formula	symmetry	method	remark	net magnetic moment [μB per formula unit]
KTi₂F₇	P2/m	r²SCAN+U	-	0.00
LaNbGe₃	P6₃/mmc	r²SCAN+rVV10	-	0.00
Fe₂CoPt	I4/mmm	GGA-PBEsol	-	7.14
UPSe	P4/nmm	rMS-RPBEl	-	2.18
SrCaGe	Pnma	r²SCAN+rVV10	-	0.00
ScSbN	P2₁/m	r²SCAN+rVV10	-	0.00
Ba₂BeIn₂Se₆	Cc	r²SCAN+rVV10	-	0.00
MnIrCoGe	F-43m	HSE	-	5.18
ZrMoO₄	P2/c	r²SCAN	-	2.00
K₂Na₂Ag₂Se₃	I4mm	HSE	-	0.00
La5NiPb3	P63/mcm	r²SCAN	-	0.75
Ca₂TiVO₆	P4/mmm	HSE03	doubtful; another spin order may be lower	1.0
Mn₄Pt₅Ni₇	Cmm2	GGA-PBEsol	doubtful; another spin order may be lower	17.99
ScVNi₆	P6₃/mmc	r²SCAN	-	0.19
CsHf₄Ge₄Te₄	Cmmm	r²SCAN+rVV10	-	0.00
delafossite cuprous aluminate	R-3m	r²SCAN	-	0.00
Ti₃B₂S₂	P-6m2	r²SCAN	-	0.00
Ni₃GaAs₃	P2₁/m	r²SCAN+rVV10	-	0.00
manganese ferrite (MnFe₂O₄)	Ima2	r²SCAN+U	-	0.00
NiIn	C2/m	r²SCAN	-	0.00
NaLa(O₂)₂	P-1	r²SCAN	-	0.00
Ti2FeCo	P4/mmm	r²SCAN	-	0.97
MnScSb₂O₆	P-1	r²SCAN+rVV10	-	0.00
CsGa₂Ta₈Te₈	P4/m	r²SCAN	-	0.00
UIrGa5	P4/mmm	GGA-PBE	-	0.00
Ca₂MgH₆	I4/mmm	r²SCAN	-	0.00
BaAu₂SiSe₄	C222₁	r²SCAN+rVV10	-	0.00
MgAl₂SiAs₄	Cmcm	r²SCAN	-	0.00
Cs₄AgCl₃	Pm-3m	r²SCAN+rVV10	-	0.00
Ge3N4	Cm	r²SCAN	-	0.00
BaSnGeSbAs	Pm	HSE	-	0.00
VFeCoGe	P4mm	WC	another spin order may be lower	1.83